First-principles data

Within r2SCAN+U, Sr3CuFe2O8 (Pmm2) (remark: without LO-TO splitting) is found to have a highest-frequency Γ mode without LO–TO splitting of 611 cm-1.

Within r2SCAN meta-GGA, Ru3 W1 (P6$_3$/mmc, no. 194) (remark: without LO-TO splitting) is found to have a highest-frequency Γ mode without LO–TO splitting of 250 cm-1.

Ba2 Fe1 O6 Ti1 (Fm-3m, no. 225) was studied in BEEF-vdW (remark: without LO-TO splitting), where its highest-frequency Γ mode without LO–TO splitting equals 637 cm-1.

Al4 Cr3 (I4/mmm, no. 139) was studied in PET-OMat-S (machine-learned potential) (remark: without LO-TO splitting), where its highest-frequency Γ mode without LO–TO splitting equals 396 cm-1.

Al1 Ba1 Cu2 S4 (I-42m, no. 121) was studied in SevenNet-0 (machine-learned potential) (remark: without LO-TO splitting), where its highest-frequency Γ mode without LO–TO splitting equals 429 cm-1.

Al3 Co2 Ru1 (P4/mmm, no. 123) was studied in DFT (PBEsol) (remark: without LO-TO splitting), where its highest-frequency Γ mode without LO–TO splitting equals 415 cm-1.

Within r2SCAN+U, CaMn(CO3)2 (R-3) (remark: without LO-TO splitting) is found to have a highest-frequency Γ mode without LO–TO splitting of 1433 cm-1.

Within r2SCAN+D3(BJ)-ATM, Hf1 O6 Sn1 Sr2 (C2/m, no. 12) (remark: without LO-TO splitting) is found to have a highest-frequency Γ mode without LO–TO splitting of 806 cm-1.

delta-WN (+2% biaxial strain parallel to (10-10)) was studied in vdW-DF3-opt2 (remark: without LO-TO splitting), where its highest-frequency Γ mode without LO–TO splitting equals 445 cm-1.

TlSe-type In$_{0.5}$Ga$_{0.5}$Te (at 1 gigapascals) was studied in DFT (PBEsol) (remark: without LO-TO splitting), where its highest-frequency Γ mode without LO–TO splitting equals 221 cm-1.

Al2 Cu1 Ti3 (P3m1, no. 156) was studied in r2SCAN meta-GGA (remark: without LO-TO splitting), where its highest-frequency Γ mode without LO–TO splitting equals 352 cm-1.

Within DFT (PBEsol), Al3 Cu1 Ga1 In1 O8 (R3m, no. 160) (-1% biaxial strain parallel to (0001)) (remark: without LO-TO splitting) is found to have a highest-frequency Γ mode without LO–TO splitting of 763 cm-1.